* NaCrTe2 [R-3m]: r2SCAN meta-GGA volume of the conventional unit cell (hexagonal axes, 12 atoms) 316.9 Å³
* MgAl2SnAs4 [I-42m]: r2SCAN meta-GGA volume of the conventional unit cell 401.4 Å³, number of formula units Z 2
* PdSi [P213]: DFT (PBE) volume of the conventional unit cell 116.5 Å³, number of formula units Z 4
* RbPdAuCl4 [P21/c]: r2SCAN meta-GGA volume of the conventional unit cell (28 atoms) 793.8 Å³, volume per atom 28.35 Å³
* MnRh5In4 [P4/mmm]: DFT (PBEsol) volume of the conventional unit cell (10 atoms) 156.8 Å³, volume per atom 15.68 Å³
* Mg2Nb2IBr7 [Cm]: HSE06+D3(BJ) volume of the conventional unit cell 602.8 Å³, number of atoms in the cell 24, volume per atom 25.11 Å³
* Pd2SeS3 [P21]: rev-vdW-DF2 (remark: doubtful: it relaxed to a cell whose proportions differ from the given one's by over 8%) volume of the conventional unit cell (12 atoms) 237.1 Å³
* Be2CuGaS4 [I-42m]: DFT (PBEsol) volume of the conventional unit cell (Z = 2) 258.1 Å³, volume per atom 16.13 Å³
* LaHgAsO [P4/nmm]: MACE-MPA-0 (machine-learned potential) volume of the conventional unit cell (8 atoms) 163.0 Å³
* Zr5Bi [R32]: r2SCAN meta-GGA volume of the conventional unit cell (hexagonal axes) 422.5 Å³, number of atoms in the cell 18
* MgLaCuZn [Imm2]: PET-OMat-S (machine-learned potential) volume of the conventional unit cell (Z = 2) 170.2 Å³
* Rb5Ni2Pd3F15 [P4/mmm]: r2SCAN+U volume of the conventional unit cell (Z = 1) 374.5 Å³, volume per atom 14.98 Å³
* Cs2Tl2Br3Cl3 [Fmm2]: SevenNet-0 (machine-learned potential) volume of the conventional unit cell 1560 Å³, number of atoms in the cell 40, volume per atom 39.01 Å³
* AgBi11In20Se48 [P1]: r2SCAN+rVV10 volume of the conventional unit cell 2278 Å³, number of atoms in the cell 80
* TiMo5Co4Si6 [Amm2]: SevenNet-l3i5 (machine-learned potential) volume of the conventional unit cell 423.9 Å³, number of atoms in the cell 32, volume per atom 13.25 Å³
* PmAlO3 [R-3c]: r2SCAN meta-GGA volume of the conventional unit cell (hexagonal axes, Z = 6) 314.1 Å³